Simulation summary

formula	symmetry	functional	remark	result
ZnAt₂	P3̄m1	rVV10	-	unit cell volume 107.1 Å³; number of formula units Z 1; volume per atom 35.69 Å³
NiHf₁₁O₂₄	P1̄	DFT-r2SCAN	-	volume of the conventional unit cell (Z = 2) 818.6 Å³; volume per atom 11.37 Å³
RbAuS3	C2/c	r2SCAN+rVV10	-	unit cell volume (20 atoms) 531.4 Å³
rutile-type RuO₂	-	optB88-vdW	-	unit cell volume 64.12 Å³; number of formula units Z 2
PCl₂Br	P1	rVV10	-	unit cell volume (Z = 1) 120.0 Å³
Cu4Mg3TeO8	C2/m	DFT-HSE06	-	volume of the unit cell (32 atoms) 383.0 Å³
Ir4B	P63/mmc	DFT-r2SCAN	-	conventional cell volume (Z = 2) 127.8 Å³
Cu5Ge2S7	C2	DFT-HSE06	-	cell volume (Z = 2) 516.0 Å³
AgCuBr2	P-4m2	vdW-DF-cx	-	unit cell volume (4 atoms) 96.62 Å³
PtCu3	Pmmm	EAM (force field)	doubtful: it relaxed to a cell whose proportions differ from the given one's by over 8%	unit cell volume 47.59 Å³; number of formula units Z 1; volume per atom 11.90 Å³
Mg₅Si	P6̄2m	AM05	-	unit-cell volume 123.4 Å³; number of formula units Z 1
LiRhIn₂	Fm3̄m	DFT-r2SCAN	-	unit cell volume (16 atoms) 270.1 Å³
wurtzite AlN	P6₃mc	MACE-MPA-0 (machine-learned potential)	-	unit cell volume (4 atoms) 42.71 Å³; volume per atom 10.68 Å³
Al₃Ga₃As₄Sb₂	Cm	PET-OMat-S+D3(BJ) (machine-learned potential)	-	unit cell volume 594.3 Å³; number of formula units Z 2; volume per atom 24.76 Å³
SbAsTe3	Pnma	r2SCAN+D3(BJ)	-	unit cell volume 629.7 Å³; number of atoms in the cell 20
NaBi₃Se₅	C2/m	r2SCAN+rVV10	-	cell volume V 1014 Å³; number of atoms in the cell 36